First-principles data

Formula, Space group, Functional, Result
Li₂Si, #166, r2SCAN+rVV10, unit-cell volume (hexagonal axes) 299.9 Å³; number of formula units Z 6
MnRu₂PtNi₄, #123, SevenNet-0 (machine-learned potential), unit-cell volume 98.18 Å³; number of formula units Z 1